| crystal | symmetry | system | functional | result |
|---|---|---|---|---|
| hydrogen | P63/mmc, #194 | - | DFT-LDA | wavenumber of the lowest-lying optical phonon at the Brillouin zone centre (negative if imaginary) -196.6 cm-1 |
| WC-type zirconium monosulfide | P-6m2, #187 | -1% (10-10) biaxial strain | DFT-LDA | wavenumber of the lowest-lying optical phonon at the Brillouin zone centre (negative if imaginary) 333.2 cm-1 |
| Cs1 Rb1 Se1 | F-43m, #216 | - | DFT-LDA | wavenumber of the lowest-lying optical phonon at the Brillouin zone centre (negative if imaginary) 76.37 cm-1 |
| Ba4 Cl1 H1 N2 | R-3m, #166 | in the unit cell of Sr4N2HCl | PET-MAD-S 1.6 (machine-learned potential) | wavenumber of the lowest-lying optical phonon at the Brillouin zone centre (negative if imaginary) 45.97 cm-1 |
| Ca1 Co2 Ge2 | I4/mmm, #139 | in the unit cell of BaCo2Ge2 | DFT (PBEsol) | wavenumber of the lowest-lying optical phonon at the Brillouin zone centre (negative if imaginary) 90.87 cm-1 |
| MgZn3S4 | P-4m2 | - | DFT (PBEsol) | wavenumber of the lowest-lying optical phonon at the Brillouin zone centre (negative if imaginary) 64.83 cm-1; average lattice thermal conductivity at room temperature 16.68 W m⁻¹ K⁻¹; lattice thermal conductivity κ⊥ (normal to c) at room temperature 18.26 W m⁻¹ K⁻¹; lattice thermal conductivity in the c direction at room temperature 13.54 W m⁻¹ K⁻¹; direction-averaged lattice contribution to the thermal conductivity at room temperature with every element isotopically pure 17.45 W m⁻¹ K⁻¹ |
| Bi1 Y1 Zr1 | I4/mmm, #139 | - | PET-OMAD-S (machine-learned potential) | wavenumber of the lowest-lying optical phonon at the Brillouin zone centre (negative if imaginary) 65.72 cm-1 |
| Ga2 In2 S3 Se1 | Cm, #8 | +1% (100) biaxial strain | r²SCAN+D3(BJ) | wavenumber of the lowest-lying optical phonon at the Brillouin zone centre (negative if imaginary) 53.87 cm-1 |
| Al5 As5 Bi2 In2 | R3m, #160 | - | PET-MAD-S 1.6 (machine-learned potential) | wavenumber of the lowest-lying optical phonon at the Brillouin zone centre (negative if imaginary) 21.77 cm-1; average lattice thermal conductivity at room temperature 11.16 W m⁻¹ K⁻¹; lattice thermal conductivity κ⊥ (normal to c) at room temperature 13.69 W m⁻¹ K⁻¹; lattice thermal conductivity in the c direction at room temperature 6.106 W m⁻¹ K⁻¹; direction-averaged lattice contribution to the thermal conductivity at room temperature with every element isotopically pure 11.17 W m⁻¹ K⁻¹ |
| chalcopyrite copper gallium selenide | - | ε_biax = +2.25% in the (110) plane, all other strains zero | PET-OMat-S+D3(BJ) (machine-learned potential) | wavenumber of the lowest-lying optical phonon at the Brillouin zone centre (negative if imaginary) 58.70 cm-1 |
| Au1 Bi3 Fe1 | P21/m, #11 | - | DFT (PBEsol) | wavenumber of the lowest-lying optical phonon at the Brillouin zone centre (negative if imaginary) 32.96 cm-1 |
| Ac1 Hg1 I1 O6 | P312, #149 | ε_biax = +3% in the (10-10) plane, all other strains zero | DFT (PBEsol) | wavenumber of the lowest-lying optical phonon at the Brillouin zone centre (negative if imaginary) 39.54 cm-1 |
| Ni1 Pt1 | R-3m, #166 | ε_biax = +1% in the (11-20) plane, all other strains zero | MEAM (force field) | wavenumber of the lowest-lying optical phonon at the Brillouin zone centre (negative if imaginary) 131.6 cm-1 |
| Zn8SeTe7 | P-4m2 | - | PET-OMat-S (machine-learned potential) | wavenumber of the lowest-lying optical phonon at the Brillouin zone centre (negative if imaginary) 42.96 cm-1; average lattice thermal conductivity at room temperature 8.652 W m⁻¹ K⁻¹; lattice thermal conductivity κ⊥ (normal to c) at room temperature 8.504 W m⁻¹ K⁻¹; lattice thermal conductivity in the c direction at room temperature 8.948 W m⁻¹ K⁻¹; direction-averaged lattice contribution to the thermal conductivity at room temperature with every element isotopically pure 8.884 W m⁻¹ K⁻¹ |
| La2 Sn2 Te1 | R-3m, #166 | - | HSE06 hybrid DFT | wavenumber of the lowest-lying optical phonon at the Brillouin zone centre (negative if imaginary) 75.01 cm-1 |
| RuCu8 | I4/mmm | - | GFN1-xTB (tight binding) | wavenumber of the lowest-lying optical phonon at the Brillouin zone centre (negative if imaginary) 76.50 cm-1 |